First-principles data

* CGe₄Si₅ [R3m]: DFT-PBEsol cell volume V (hexagonal axes, Z = 3) 568.8 Å³, volume per atom 18.96 Å³
* O₁₁W₄ [P2/m]: DFT (r2SCAN) volume of the conventional unit cell (Z = 1) 212.0 Å³
* Cs₂F₄O₂W [C2/m]: DFT (r2SCAN) cell volume (Z = 2) 344.3 Å³
* Al₃GaSb₄ [I-42m]: DFT (r2SCAN) unit-cell volume 470.4 Å³, number of atoms in the cell 16
* BiIn₄Pd₄Sb₃ [P-43m]: MACE-MPA-0 (machine-learned potential) unit cell volume (12 atoms) 285.5 Å³, volume per atom 23.79 Å³
* AgBiCu₂Se₄ [Fmm2]: PET-OMat-S (machine-learned potential) cell volume V 819.8 Å³, number of formula units Z 4, volume per atom 25.62 Å³
* Au₂In₂SbSn [Amm2]: MACE-MPA-0 (machine-learned potential) unit cell volume (24 atoms) 620.2 Å³
* K2CeBr4F2 [C2/m]: r²SCAN+rVV10 volume of the unit cell (Z = 2) 505.6 Å³, volume per atom 28.09 Å³
* Au₂CaPd₃ [Cmmm]: DFT-PBEsol volume of the conventional unit cell 221.7 Å³, number of atoms in the cell 12
* Co₇Ge₆Zr₄ [Im-3m]: DFT-PBEsol unit cell volume 470.1 Å³, number of atoms in the cell 34
* Au₄In₆Rb [P-6m2]: DFT (r2SCAN) volume of the unit cell 259.6 Å³, number of formula units Z 1
* anhydrite (CaO₄S): optB88-vdW volume of the conventional unit cell 308.1 Å³, number of atoms in the cell 24